Calculated properties

Al2 Co1 Ni1 in P4/mmm by PBEsol+DMFT → Sommerfeld coefficient 8.324 mJ/(mol K²)
Ag1 Cu7 Pd4 in P-1 by r²SCAN → ΔE_hull 44 meV/atom, atomisation energy per atom 3.94 eV/atom, N(E_F) 0.31 per eV per atom, band value of the electronic specific heat coefficient 8.8 mJ/(mol K²), calculated density 10.28 g/cm^3
Al1 Ta1 Zr1 in Imma by r²SCAN → ΔE_hull 80 meV/atom, atomisation energy per atom 6.04 eV/atom, N(E_F) 0.93 per eV per atom, band value of the electronic specific heat coefficient 6.60 mJ/(mol K²), calculated density 8.63 g/cm^3, spin-orbit-corrected formation energy per atom -0.298 eV/atom
amorphous Ta48Ti31Ni21 by r²SCAN (remark: a learned potential made the glass) → vibrational entropy at 300 K 4.37 k_B per atom, zero-point vibrational energy (ZPVE) 28.6 meV/atom
Mg2PtSn2 in C2/m by r²SCAN → ΔE_hull 80 meV/atom, atomisation energy per atom 3.56 eV/atom, N(E_F) 0.34 per eV per atom, band value of the electronic specific heat coefficient 4.05 mJ/(mol K²), calculated density 7.26 g/cm^3, spin-orbit-corrected formation energy per atom -0.426 eV/atom
H1 Nb1 in R-3m by a learned potential, harmonic, at constant volume, without any electrons' part, on a structure that the potential relaxed and DFT didn't → harmonic heat capacity at 298 K by a learned potential 25.6 J/(mol K)
Ag1 Co2 Ni3 in P4/mmm, under biaxial strain of +0.75% in the (001) plane by PBEsol+DMFT → Sommerfeld coefficient 160.08 mJ/(mol K²)
Co1 Pt4 in I4/m by PBEsol+DMFT → Sommerfeld coefficient 64.75 mJ/(mol K²)
Sr5InGa5 in P-6m2 by r²SCAN → ΔE_hull 49 meV/atom, atomisation energy per atom 2.82 eV/atom, N(E_F) 0.59 per eV per atom, band value of the electronic specific heat coefficient 15.3 mJ/(mol K²), calculated density 4.86 g/cm^3
Zr2Pd2Cu2InAl in P-4m2 by r²SCAN → ΔE_hull 10 meV/atom, atomisation energy per atom 4.75 eV/atom, N(E_F) 0.37 per eV per atom, band value of the electronic specific heat coefficient 7.04 mJ/(mol K²), calculated density 8.38 g/cm^3
C5 Mo2 W2 Zr1 in P3m1, in the TaW2Mo2C5 lattice by PBEsol+DMFT → Sommerfeld coefficient 7.83 mJ/(mol K²)
F3 O1 Rb1 V1 in Pbam by r2SCAN+U → C_v(50 K) 36.6 J/(mol K), C_v(100 K) 70.8 J/(mol K), C_v(200 K) 107.4 J/(mol K), C_v(298 K) 124.2 J/(mol K), C_v(600 K) 141.0 J/(mol K), C_v(1000 K) 146.4 J/(mol K)
CoTi2S4 in C2/m by r²SCAN → ΔE_hull 0.0 meV/atom, atomisation energy per atom 5.04 eV/atom, N(E_F) 0.38 per eV per atom, band value of the electronic specific heat coefficient 6.23 mJ/(mol K²), calculated density 4.12 g/cm^3
Mg2Au2Ga in P4/mbm by r²SCAN → ΔE_hull 80 meV/atom, atomisation energy per atom 3.05 eV/atom, N(E_F) 0.28 per eV per atom, band value of the electronic specific heat coefficient 3.30 mJ/(mol K²), calculated density 9.19 g/cm^3, spin-orbit-corrected formation energy per atom -0.444 eV/atom
InCrSe3 in Pnma by r2SCAN+rVV10 → phonon entropy S_ph(50 K) 25.0 J/(mol K), phonon entropy S_ph(100 K) 66.5 J/(mol K), phonon entropy S_ph(200 K) 134.0 J/(mol K), phonon entropy S_ph(298 K) 179.5 J/(mol K), phonon entropy S_ph(600 K) 264.0 J/(mol K), phonon entropy S_ph(1000 K) 327.5 J/(mol K)
BaCu2InSe4 in I-42m by r2SCAN+rVV10 → ΔE_hull 84 meV/atom, atomisation energy per atom 3.84 eV/atom, N(E_F) 0.48 per eV per atom, band value of the electronic specific heat coefficient 8.96 mJ/(mol K²), calculated density 5.79 g/cm^3
TiCo2P2 in I4/mmm by PBEsol+DMFT → Sommerfeld coefficient 19.050 mJ/(mol K²)
N1 Ni2 Zr4 in Fd-3m by r²SCAN → C_v(50 K) 42.0 J/(mol K), C_v(100 K) 99.4 J/(mol K), C_v(200 K) 142.8 J/(mol K), C_v(298 K) 157.5 J/(mol K), C_v(600 K) 170.1 J/(mol K), C_v(1000 K) 172.9 J/(mol K)
Ba1 Pu1 Rh1 S3 in Cmcm by r²SCAN → ΔE_hull 68 meV/atom, atomisation energy per atom 5.02 eV/atom, N(E_F) 0.26 per eV per atom, band value of the electronic specific heat coefficient 3.66 mJ/(mol K²), calculated density 6.97 g/cm^3, spin-orbit-corrected formation energy per atom -1.758 eV/atom
Co1 Ga2 Rh1 in P4/mmm by r²SCAN → ΔE_hull 22 meV/atom, atomisation energy per atom 4.40 eV/atom, N(E_F) 0.27 per eV per atom, band value of the electronic specific heat coefficient 2.56 mJ/(mol K²), calculated density 9.74 g/cm^3
As1 Ga1 in Cmc2_1 by GGA-PBEsol → direction-averaged CLTE at 300 K 5.440 ×10⁻⁶ K⁻¹, Grüneisen coefficient at a temperature of 300 K 0.663, isobaric heat capacity at 300 K 46.66 J/(mol K), S at 298.15 K 66.68 J/(mol K); vs experiment: As1 Ga1 (F-43m): Grüneisen parameter 0.75 (high-temperature value, thermal expansion), standard entropy 15.34 cal/(mol K) (single crystal, 298 K); As1 Ga1 (cubic, F-43m): linear thermal expansion coefficient 5.9 10⁻⁶/K; As1 Ga1 (zincblende, F-43m): heat capacity 50.6 J/(mol K) (300 K)
Al6 Cu3 Fe1 in P3m1 by r²SCAN → ΔE_hull 19 meV/atom, atomisation energy per atom 4.02 eV/atom, N(E_F) 0.25 per eV per atom, band value of the electronic specific heat coefficient 5.9 mJ/(mol K²), calculated density 4.72 g/cm^3
Ca3 Pd3 Zn1 in Cmcm by r²SCAN → ΔE_hull 2 meV/atom, atomisation energy per atom 3.55 eV/atom, N(E_F) 0.35 per eV per atom, band value of the electronic specific heat coefficient 5.81 mJ/(mol K²), calculated density 5.45 g/cm^3
a-Ag20Si23S57 by r2SCAN+rVV10 (remark: a learned potential made the glass) → vibrational entropy at 300 K 3.75 k_B per atom, zero-point vibrational energy (ZPVE) 45.9 meV/atom